Calculated properties

| Formula | Symmetry | Case | experimental value | Method | Remark | Result |
|---|---|---|---|---|---|---|
| SrCa₄Se₅(010) | C2/m | outermost layer SrCa₄Se₅, subsurface SrCa₄Se₅, from the bulk band edges | - | HSE | - | surface electron affinity 2.30 eV |
| LiDyP₄O₁₂(110) | C2/c | outermost layer a half layer of P₂O₄, subsurface O, from the bulk band edges | - | HSE | 4f levels left out | surface electron affinity 1.40 eV |
| SnVO(PO4) | P-1 | (001) surface, ending in SnO over O, from the bulk band edges | - | r²SCAN+U | - | surface electron affinity 3.74 eV |
| ZrNb₃(PO₄)₆(101̄4) | R3 | outermost layer ZrNbO₄, subsurface O, from the bulk band edges | - | HSE | - | surface electron affinity 4.28 eV |
| GdInO3 | P63cm | (11-20) surface, ending in O over 2 O, 3 In, 2 O, O and Gd6O6, from the bulk band edges | - | r²SCAN | - | surface electron affinity 3.48 eV |
| Zr₄S₇Se | Cm | isolated sheet, 1-layer slab | - | HSE06+D3 | - | surface electron affinity 5.09 eV |
| rhombohedral perovskite LaCuO₃(101̄1) | - | outermost layer a half layer of LaO, subsurface O, from the bulk band edges | - | r²SCAN | - | surface electron affinity 4.62 eV |
| CuInTeS | Cc | (110) surface, ending in Te over In, from the bulk band edges | - | r²SCAN+rVV10 | - | surface electron affinity 4.41 eV |
| PbFBr | - | isolated sheet, using the PbFI cell parameters | - | r²SCAN | - | electron affinity 4.05 eV |
| Ba₄Fe₃Se₁₀(011) | P2₁/c | outermost layer Se, subsurface Ba and Se, from the bulk band edges | - | r²SCAN+rVV10 | - | surface electron affinity 3.78 eV |
| SrSnS₂(010) | P2₁/m | d_slab = 6.2 Å | - | HSE12s | - | surface electron affinity 3.67 eV |
| Tl₂ReBr₆ | C2/m | isolated sheet, 1-layer slab | - | HSE | not the ground state | surface electron affinity 4.33 eV |
| SnPtS₂Se₂ | - | neutral selenium vacancy (next to 1 Pt and 2 Sn) in a sheet, supercell of 36 atoms | - | r²SCAN | doubtful | electron affinity 4.62 eV |
| CaZrO₃(101̄4) | R3̄ | outermost layer O, subsurface 2 O, from the bulk band edges | - | r²SCAN | - | surface electron affinity 1.46 eV |
| phenacite-type Li₂MoO₄(101̄1) | - | outermost layer O, subsurface Li, Mo, O, Li (out of LiO) and 2 O, from the bulk band edges | - | HSE | - | surface electron affinity 3.21 eV |
| C₁₈H₁₂CuKN₂O₂(010) | P1̄ | outermost layer H, subsurface H (out of CH), a half layer of H, C, a half layer of C, C (out of C₂H), a half layer of C, a half layer of C, H, CH (out of C₂H), a half layer of C, H, N, a half layer of H, C (out of CH), H, 2 C, C and H, from the bulk band edges | - | HSE | - | surface electron affinity 1.89 eV |
| CaMg₂F₆(010) | C2/m | outermost layer CaMg₂F₆, subsurface CaMg₂F₆, from the bulk band edges | - | HSE | - | surface electron affinity 0.43 eV |
| YInSnBr₆(112̄0) | P312 | d_slab = 14.8 Å | - | SOGGA | - | surface electron affinity 3.20 eV |
| NiAs-type BaO | P63/mmc | (10-10) surface, 9.7 Å film | BaO (Fm-3m): surface electron affinity = 0.57 eV | HISS | - | surface electron affinity 0.58 eV |
| InSeO₃F(001) | P1̄ | d_slab = 19.6 Å | - | HSE | - | surface electron affinity 3.44 eV |
| SrAuSbTe₃(010) | P2₁/m | d_slab = 8.8 Å | - | GGA-PBEsol | - | surface electron affinity 3.77 eV |
| SbAsS3 | Pnma | (102) surface, ending in half a plane of S over Sb, from the bulk band edges | - | HSE | - | surface electron affinity 3.88 eV |
| anti-K2NiF4-type Ba₄Sb₂O(001) | - | outermost layer Ba, subsurface Sb, from the bulk band edges | - | HSE | - | surface electron affinity 2.56 eV |
| Hf2TiS4Se2 | - | neutral Se-on-S antisite (next to 2 Hf and 1 Ti) in a sheet, 27-atom cell | - | GGA-PBEsol | - | electron affinity 5.48 eV |